Crystal, Space group, Functional, Hole Fröhlich coupling constant, Electron Fröhlich coupling constant
chalcopyrite AISe, I-42d, r2SCAN meta-GGA, 0.43, 0.19
triclinic HfZr3O8, P-1, r2SCAN meta-GGA, 3.4, 2.9